Calculated properties

r2SCAN gives Mn2O6Re [P42/mnm, No. 136] a magnetic moment of 9.0 μB/formula unit.

r2SCAN gives CaNbO4 [P-1, No. 2] a magnetic moment of 0.00 μB/formula unit.

r2SCAN+D4 predicts that Sr2(VO)3(SeO3)5 [Pnma] (remark: in its own antiferromagnetic order) has a magnetic moment of 0.00 μB/formula unit.

LDA gives CuP2S6V [C2, No. 5] (remark: another spin order may be lower) a magnetic moment of 2.0 μB/formula unit.

r2SCAN predicts that CaIrO3-type sodium magnesium fluoride has a magnetic moment of 0.00 μB/formula unit.

r2SCAN+U predicts that Cr2O24P6Ti3V [P1, No. 1] has a magnetic moment of 5.00 μB/formula unit.

r2SCAN gives BBiCa3O3 [P63/mmc, No. 194] a magnetic moment of 0.00 μB/formula unit.

r2SCAN predicts that Heusler GaNbNi2 has a magnetic moment of 0.00 μB/formula unit.